Calculated properties

Mn2PtPd (Pmmm) / DFT-r2SCAN / volume of the conventional unit cell (Z = 1): 59.32 Å³
HfTaN2 (P-6m2) / DFT-PBE / volume of the unit cell (4 atoms): 44.88 Å³